Computed values

We ran r²SCAN+U on FeTa3(PO4)6 (space group R3) and found that its formation enthalpy is -2.71 eV/atom.
We ran HSE06 on KYSe2 (space group R-3m) and found that its calculated lowest direct bandgap is 3.67 eV, its bandgap calculated with spin–orbit coupling (SOC) is 2.62 eV and its calculated direct band gap with SOC is 3.57 eV.
We ran r2SCAN on BeHfTe (space group P4/nmm) and found that its maximum on-site magnetic moment is 0.41 μB, its saturation magnetic polarisation J$_{s}$ is 0.00 T, its abs((N_↑ − N_↓)/(N_↑ + N_↓)) at E$_{F}$ is 0.00 % and its magnetic energy difference ΔE = E$_{other}$ − E$_{FM}$ (lowest-energy other order) is -5 meV per magnetic atom.
When Pm-3m Pd3Sn(111) on R-3m Bi3Se4(0001) is calculated with r²SCAN+rVV10, the W$_{sep}$ is 1.09 J m⁻², the d$_{min}$ (film–substrate) is 2.52 Å and the Φ(Pd$_{3}$Sn) − Φ(Bi$_{3}$Se$_{4}$) is -0.00133 eV.
We ran PBEsol+SOC on BaNi$_{2}$P$_{2}$ (space group I4/mmm) and found that its calculated band gap is 0.00 eV. Experimentally, it has a band gap of 0 eV (122 type, a metal, no gap).
When Nb$_{4}$Mn (space group I4/m) ((001)-plane biaxial strain: +3%) is calculated with PBEsol, the lowest zone-center optical phonon frequency (negative if imaginary) is 149.5 1/cm.
When NaAgTe (space group Cmme) is calculated with MACE-MPA-0 (machine-learned potential) (remark: doubtful: it relaxed to a cell whose proportions differ from the given one's by over 8%), the bulk modulus B$_{0}$ is 15 GPa.
We ran r2SCAN on a disordered solid solution of Al$_{3}$CoC$_{3}$ (space group R-3m) and found that its alloy mixing energy E$_{mix}$ is 161.1 meV/atom, its alloy interaction parameter is 1.503 eV per shared site, its net spin magnetic moment per atom is 0.13 Bohr magnetons per atom, its crystal density is 3.75 g/cm^3 and its relative volume of mixing ΔV$_{mix}$/V$_{Vegard}$ is 2.7 %.